{"formula": "BaBiSb2", "sg": "No. 123", "xc": "r2SCAN+rVV10", "average volume per atom [Å³/atom]": 31.4}
{"formula": "CsLiHgS2", "sg": "No. 67", "xc": "r2SCAN", "average volume per atom [Å³/atom]": 26.2}
{"formula": "YPd3Ge", "sg": "No. 99", "case": "biaxial ε∥ = +2%, (001) plane", "xc": "PBE", "average volume per atom [Å³/atom]": 18.9}
{"formula": "NbTi2Si6", "sg": "No. 21", "case": "under uniaxial strain of -0.75% in the [010] direction", "xc": "PET-OMAD-S (machine-learned potential)", "average volume per atom [Å³/atom]": 13.9}
{"formula": "LaNi2Be3Al6", "sg": "No. 191", "xc": "PBE", "average volume per atom [Å³/atom]": 15.2}
{"formula": "TlInCl2", "sg": "Pnma", "xc": "r2SCAN+rVV10", "average volume per atom [Å³/atom]": 28.9}
{"formula": "Mg3In", "sg": "No. 225", "xc": "r2SCAN", "average volume per atom [Å³/atom]": 22.2}
{"formula": "CaCdZn", "sg": "No. 194", "xc": "r2SCAN", "average volume per atom [Å³/atom]": 23.6}